First-principles data

With r2SCAN, we obtain for the (120) surface of Bi2Ti2O7 (P41) a specific surface energy of 0.78 J m⁻². With r2SCAN, we obtain for the Rh3CuAl4 (110) surface (P4/mmm, no. 123) a specific surface energy of 1.86 J m⁻². Calculations on the PH4Br (102) surface (P4/nmm, no. 129) with r2SCAN+rVV10 yield a specific surface energy of 0.44 J m⁻². Calculations on the Mn3P (100) surface (I-4, no. 82) (8.8 Å film) with HSE06 (remark: doubtful: it includes the strain energy of another functional's geometry) yield a specific surface energy of 0.96 J m⁻². Calculations on the MgZrO3 (11-20) surface (R-3, no. 148) (8.0 Å film) with r2SCAN+SOC (remark: doubtful: it includes the strain energy of another functional's geometry) yield a specific surface energy of 1.67 J m⁻². With r2SCAN, we obtain for the GeO2 (110) surface (Fd-3m, no. 227) a specific surface energy of 0.96 J m⁻². With r2SCAN, we obtain for the (001) surface of Sr2LuPaO6 (P21/c) a specific surface energy of 1.08 J m⁻². With r2SCAN, we obtain for the LiVF6 (100) surface (C2/m, no. 12) (11.3 Å film) a specific surface energy of 0.13 J m⁻².